Calculated properties

1. SiSn in I4̄m2: GFN1-xTB (tight binding) volume of the conventional unit cell 324.7 Å³, number of formula units Z 6, volume per atom 27.06 Å³